{"formula": "ZnBe2S3", "sg": "Fdd2", "case": "interstitial Be", "xc": "r²SCAN with HSE06 band edges", "ZPL energy for hole capture by the +1 charge state [eV]": 3.23, "Franck–Condon shift for hole capture at charge +1 [eV]": 1.16, "average vibrational quantum for hole capture by a center of charge +1 [meV]": 35, "lower bound to the Huang-Rhys S factor for hole capture at a centre in charge state +1": 33.3, "classical barrier height E_b for nonradiative h⁺ capture at q = +1 [eV]": 0.93, "photoluminescence peak energy for radiative recombination of a valence-band hole with the defect in charge state +1 [eV]": 2.08}
{"formula": "tetragonal CdZn4Se5", "sg": "I-4m2", "case": "native zinc interstitial", "xc": "r²SCAN with HSE06 band edges", "remark": "further charges may be stable", "ZPL energy for hole capture by the 0 charge state [eV]": 1.69, "Franck–Condon shift for hole capture at charge 0 [eV]": 0.43, "average vibrational quantum for hole capture by a center of charge 0 [meV]": 20, "lower bound to the Huang-Rhys S factor for hole capture at a centre in charge state 0": 22.0, "classical barrier height E_b for nonradiative h⁺ capture at q = 0 [eV]": 0.92, "photoluminescence peak energy for radiative recombination of a valence-band hole with the defect in charge state 0 [eV]": 1.26}
{"formula": "orthorhombic Ti3Sn7O20", "sg": "Cmmm", "case": "antimony dopant on a tin site, Wyckoff 4l, x/a = 0, y/b = 0.5, z/c = 0.1", "xc": "r²SCAN with HSE06 band edges", "ZPL energy for hole capture by the 0 charge state [eV]": 3.10, "Franck–Condon shift for hole capture at charge 0 [eV]": 0.65, "average vibrational quantum for hole capture by a center of charge 0 [meV]": 80, "lower bound to the Huang-Rhys S factor for hole capture at a centre in charge state 0": 8.2, "classical barrier height E_b for nonradiative h⁺ capture at q = 0 [eV]": 2.29, "photoluminescence peak energy for radiative recombination of a valence-band hole with the defect in charge state 0 [eV]": 2.45}
{"formula": "cubic Mg3P2", "sg": "Ia-3", "case": "copper dopant on a magnesium site", "xc": "r²SCAN with HSE06 band edges", "ZPL position for electron capture by a center of charge 0 [eV]": 1.28, "d_FC (electron capture, initial charge state 0) [eV]": 0.25, "⟨ħω⟩ (e⁻ capture, initial q = 0) [meV]": 38, "lower limit on the Huang–Rhys factor for electron capture by a center of charge 0": 6.5, "configuration-coordinate crossing-point barrier for electron capture by the 0 charge state [eV]": 1.07, "emission peak energy for radiative electron capture in charge state 0 [eV]": 1.03}
{"formula": "rhombohedral CsPrS2", "sg": "R-3m", "case": "native sulfur interstitial", "xc": "r²SCAN+rVV10 with HSE06 band edges", "ZPL position for electron capture by a center of charge +2 [eV]": 2.22, "d_FC (electron capture, initial charge state +2) [eV]": 1.25, "emission peak energy for radiative electron capture in charge state +2 [eV]": 0.98, "full width at half maximum of the emission band at room temperature for electron capture at charge +2 [eV]": 0.63}
{"formula": "monoclinic LaInGeS4", "sg": "P2_1", "case": "germanium vacancy defect", "xc": "r²SCAN+rVV10 with HSE06 band edges", "ZPL position for electron capture by a center of charge -1 [eV]": 1.61, "d_FC (electron capture, initial charge state -1) [eV]": 0.60, "⟨ħω⟩ (e⁻ capture, initial q = -1) [meV]": 24, "lower limit on the Huang–Rhys factor for electron capture by a center of charge -1": 24.9, "configuration-coordinate crossing-point barrier for electron capture by the -1 charge state [eV]": 0.42, "emission peak energy for radiative electron capture in charge state -1 [eV]": 1.01}